Calculated properties

compound  symmetry  system  functional  result
Ac2TeSF2  P-3m1  -  r²SCAN shifted to the HSE06 gap  refractive index at 589 nm (E ⊥ c) 2.43; n_c(589 nm) 2.50
monoclinic CaYAu2Li2  Cm  -  HISS  density of states within about 0.4 eV of the Fermi energy 0.469 states/eV per atom; CaAuLi–YAuLi mixing energy (Imm2 endmembers as reference) -5.456 meV/atom
tetragonal Zr2AuGe2  P4/mbm  (100) slab, 13.6 Å film  MS1  calculated energy gap 0.00 eV
trigonal BiGaTeO6  P312  at 600 K  DFT-r2SCAN  phonon thermal conductivity 2.9 W/m-K; lattice contribution to thermal conductivity in the isotopically pure limit 2.9 W/m-K; lattice thermal conductivity at a grain size of 100 nm 2.4 W/m-K; lattice heat diffusivity 0.96 mm²/s; isochoric volumetric heat capacity 2.98 MJ/(m³ K); heat-capacity-weighted anharmonic linewidth (% of frequency) 3.7
tetragonal ordered Hg0.5Zn0.5Se  I-42d  -  r²SCAN+rVV10  shear elastic modulus 20.1 GPa; elastic modulus (E) 54.3 GPa; Poisson's ratio ν 0.35; calculated density 6.92 g cm⁻³; incompressibility K 60.4 GPa; universal anisotropic index 1.1
trigonal strontium zinc tantalate (Sr3ZnTa2O9)  P-3m1  (10-11) slab, top layer a half-occupied layer of ZnO2, then SrO, from the bulk band edges  DFT-HSE06  surface ionisation energy 6.75 eV
cubic LaCu4Au  F-43m  -  DFT-r2SCAN  C11 158 GPa; C12 92.8 GPa; C44 29.3 GPa
trigonal Ti4BCS2  P-3m1  spin-orbit: if heavy  phonons alone in r²SCAN, at 300 K  intrinsic (phonon-limited) resistivity ρ_e-ph at T = 300 K (r²SCAN plus SOC correction, if any) 29.02 μΩ cm; conduction-electron mean free path at 300 K calculated with r2SCAN plus any correction for spin-orbit interaction 6.4 nm